According to r²SCAN+rVV10, C14H18N4O2 (P-1) has a ΔHf of -0.10 eV atom⁻¹.

At the r²SCAN+D4 level, SrO2 (Cmcm) (-3% uniaxial strain along [100], other dimensions held) shows a softest optical mode frequency at q = 0 (negative if unstable) of 74.65 cm^-1, an average electronic part of the relative permittivity of 2.712 and a n∞ (orientational average) of 1.647.

According to r2SCAN, Ge3N4 (P31c) has a conduction-band Fröhlich electron–phonon coupling constant of 0.682, a polaron binding energy E_pol (electron) of 56 meV, an electron-polaron mass m_pol of 0.30 mₑ and an average LO phonon energy of 82 meV.

According to ωB97X, LuHI2 (P63/mmc) (+1.6% uniaxial strain along [11-20]) has a calculated smallest direct gap of 8.543 eV.

According to r2SCAN, AuPt2IrBa8 (Cmmm) has an absorption cross section per unit volume of a small sphere in water from 400 to 700 nm of 30 μm²/μm³ and an absorption cross section per unit volume of a small sphere in water from 700 to 1350 nm of 7.7 μm²/μm³.

At the r2SCAN level, WMnFeAl (F-43m) shows a softest optical mode frequency at q = 0 (negative if unstable) of 192.8 cm^-1.

At the HSE06 level, Li2ZrGeSe4 (P2/m) shows a calculated min. direct gap of 0.72 eV, a calculated band gap with SOC of 0.40 eV and a calculated lowest direct bandgap including spin-orbit interaction of 0.71 eV.

According to r²SCAN with hybrid band edges, a-Si0.7Mg0.3O1.7 deposited on 4H-SiC (remark: a learned potential made the glass) has a VBO (4H-SiC relative to Si0.7Mg0.3O1.7) of 2.991 eV.

At the r²SCAN+rVV10 level, hexagonal BN (-1.5% uniaxial strain along [1-100]) shows an elastic strain energy of 5.581 meV/atom and an axial stress under uniaxial loading (tensile positive) of -13.59 GPa.

At the MACE-MPA-0 (machine-learned potential) level, a Na substitutional on Pb (site 2 of 7) in Pb7S3Se3Te (Cm) (1 in 21) shows a substitution energy of -0.92 eV.

At the r²SCAN+rVV10 level, amorphous In0.82Zn0.12W0.06O1.53 (remark: a learned potential made the glass) shows an ε∞ of 4.50 and a total static dielectric constant of 17.4.

According to MACE-MPA-0 (machine-learned potential), Hf2LaKO6 (Fm-3m) has a ΔHf of -3.37 eV atom⁻¹.

According to HSE06, P on Si's site next to a vacancy of Si in HfSiO4 (I41/amd) (remark: P_Si–v_Si(-3) may not be converged; P_Si–v_Si can rearrange into a lower defect) has a metastable triple acceptor level (-2/-3) above Ev of 2.79 eV and a metastable triple acceptor level (-2/-3) below Ec of 4.45 eV.

According to r²SCAN with HSE06 band edges, interstitial H in 24R-SiC (in the growth that favours it most) has a formation energy at the VBM for charge state +1 of 1.27 eV, a formation energy at the VBM for charge state 0 of 3.74 eV and a formation energy at the VBM for charge state -1 of 5.02 eV.

According to r²SCAN+rVV10, the Ca2SiSe4 (100) surface (Pnma) (outermost layer Ca, subsurface 2 Se, from the bulk band edges) has a VBM depth below vacuum of 3.48 eV.

According to DD-RSH-CAM, Zn5S4Te (I-4) has a calculated VBM–CBM gap of 3.24 eV.

According to r2SCAN, the Nb6BaK5O18 (001) surface (Immm) has an E_surf of 0.99 J/m^2.

At the r²SCAN with spin–orbit coupling level, CaBaGe (Pnma) (remark: The undoped crystal's own electrons and holes change the coefficient by 10 μV/K or more up to 10¹⁹ per cm³ at 600 K and up to 10²⁰ at 900 K, and the second set's often at heavier doping and lower temperature too. Those values, of which some even have their sign reversed, hang on the gap, and on giving electrons and holes the same relaxation time. r2SCAN usually makes a gap too narrow. HSE06 gives these bands a gap of 0.68 eV) shows an undoped Seebeck coefficient at room temperature of -380 μV/K, an undoped Seebeck coefficient at 600 K of -234 μV/K and an undoped Seebeck coefficient at 900 K of -188 μV/K.

According to r2SCAN, NdPdSb (P63/mmc) has a DOS at the Fermi level of 0.33 per eV per atom.

At the r2SCAN level, a neutral O vacancy in RhPtO4 (P2/m) (O-rich) shows a formation energy E_f of 2.66 eV.

At the r2SCAN level, Zn5MgTe6 (P-31m) shows a ΔHf of -0.33 eV atom⁻¹.

According to r2SCAN, Ba2YScO5 (Cmc21) (remark: signs depend on the cell's orientation) has an electronic contribution to the Pockels coefficient r13 of 0.71 pm/V, an electronic contribution to the Pockels coefficient r42 of 0.15 pm/V, an electronic contribution to the Pockels coefficient r23 of 0.14 pm/V, an electronic contribution to the Pockels coefficient r51 of 0.75 pm/V and an electronic contribution to the Pockels coefficient r33 of -0.33 pm/V.

At the HSE06 level, ordered Mg0.5Zn0.5Se (P-4m2) shows a calculated VBM–CBM gap of 2.94 eV.

According to HSE06+D3, AgAlGe2P4 (I-4) has a calculated min. direct gap of 1.79 eV and a density of 4.21 g/cm³.